DFT results

compound  symmetry  functional  elastic constant (C45) [GPa]  elastic constant (C46) [GPa]  elastic constant (C56) [GPa]
nickel titanium oxide  P1, triclinic  r2SCAN+U  -3.1  -2.4  4.5